DFT-LDA predicts that monoclinic AsSeCl (P21/m) has a unit cell volume of 138.6 Å³ and a number of formula units Z of 2. DFT-LDA predicts that cubic CoGe (F-43m) has a unit cell volume of 136.3 Å³ and a number of atoms in the cell of 8. hybrid DFT (HSE06) gives Ca2Sc2O5 (Pnma) a unit cell volume (36 atoms) of 489.2 Å³. DFT-LDA predicts that SnPbGe4 (Cm) has a unit cell volume (12 atoms) of 310.6 Å³ and a volume per atom of 25.88 Å³. r2SCAN+rVV10 gives MgGa2Br8 (P-3m1) a unit cell volume of 317.7 Å³ and a number of atoms in the cell of 11. DFT (r2SCAN) gives tetragonal PrNiSi (I41md) a unit cell volume of 238.0 Å³, a number of atoms in the cell of 12 and a volume per atom of 19.83 Å³. DFT-LDA gives B8 MgTe a unit cell volume (Z = 2) of 102.6 Å³. DFT (r2SCAN) gives SrCa3Pd4P4 (Pmm2) a unit cell volume of 245.0 Å³ and a number of atoms in the cell of 12. Stillinger-Weber (force field) predicts that trigonal Zn3SSe2 (P3m1) has a unit cell volume (Z = 1) of 131.1 Å³ and a volume per atom of 21.85 Å³. DFT (PBEsol) gives cubic In (Im-3m) a unit cell volume of 51.38 Å³ and a number of atoms in the cell of 2. r2SCAN+rVV10 predicts that trigonal WMo2Te2Se4 (P3m1) has a unit cell volume (9 atoms) of 206.2 Å³. DFT (PBEsol) predicts that rhombohedral Hf2Ti2Ru (R-3m) has a unit cell volume (hexagonal axes, Z = 3) of 262.8 Å³. DFT (r2SCAN) predicts that monoclinic TiV (Pm) has a unit cell volume (10 atoms) of 159.3 Å³. DFT (r2SCAN) predicts that Lu4Pd3 (P-3) has a unit cell volume (21 atoms) of 471.4 Å³. DFT (PBEsol) predicts that triclinic AuCdGaTe3 (P1) (remark: doubtful: it relaxed to a cell whose proportions differ from the given one's by over 8%) has a unit cell volume (Z = 1) of 186.6 Å³ and a volume per atom of 31.10 Å³. optB88-vdW predicts that WSiC2 (R3m) has a unit cell volume (hexagonal axes) of 141.2 Å³ and a number of atoms in the cell of 12. DFT (r2SCAN) predicts that trigonal Mg3Hg2ZnTe6 (P3m1) has a unit cell volume of 401.8 Å³, a number of atoms in the cell of 12 and a volume per atom of 33.48 Å³. rev-vdW-DF2 gives trigonal NiSb4Te7 (P-3m1) a unit cell volume of 356.5 Å³ and a number of formula units Z of 1. DFT (r2SCAN) gives Ag2SiTe3 (Imm2) a unit cell volume of 366.1 Å³ and a number of atoms in the cell of 12. DFT (r2SCAN) gives CuHg2GaTeS3 (Cm) a unit cell volume of 386.6 Å³ and a number of formula units Z of 2. HSEsol gives rhombohedral CsErSe2 (R-3m) a unit cell volume (hexagonal axes) of 368.3 Å³ and a number of atoms in the cell of 12. DFT (r2SCAN) predicts that spinel LiCrGeO4 (Imma) has a unit cell volume (Z = 4) of 276.6 Å³ and a volume per atom of 9.880 Å³. DFT (r2SCAN) gives monoclinic BiRuO4 (Pc) a unit cell volume of 151.6 Å³ and a number of formula units Z of 2. PET-OMat-S (machine-learned potential) gives Ti6Fe2Co3Ir (I4mm) a unit cell volume (24 atoms) of 324.5 Å³. DFT (PBEsol) gives Sr2Y2AgAuSe2Te4 (Amm2) a unit cell volume of 658.8 Å³ and a number of atoms in the cell of 24. DFT (PBEsol) gives tetragonal ordered Sr2PtCd3Al0.5Ga3.5 (I-42m) a unit cell volume of 883.7 Å³ and a number of atoms in the cell of 40. DFT (r2SCAN) gives tetragonal NiPt3S4 (P42/m) a unit cell volume (16 atoms) of 265.0 Å³ and a volume per atom of 16.56 Å³. DFT (r2SCAN) gives orthorhombic Cs4Au4I7Br5 (Cmm2) a unit cell volume of 1572 Å³, a number of formula units Z of 2 and a volume per atom of 39.29 Å³. MACE-MPA-0 (machine-learned potential) predicts that cubic Ba2UCrO6 (Fm-3m) has a unit cell volume of 591.9 Å³ and a number of atoms in the cell of 40. DFT (r2SCAN) gives orthorhombic BaInCuS3 (Cmcm) a unit cell volume of 532.7 Å³, a number of atoms in the cell of 24 and a volume per atom of 22.20 Å³. DFT (r2SCAN) predicts that hexagonal Y2PdAs2 (P63mc) has a unit cell volume (10 atoms) of 220.1 Å³. r2SCAN+rVV10 predicts that trigonal RbTlCaBr6 (P-31c) has a unit cell volume of 665.5 Å³ and a number of atoms in the cell of 18.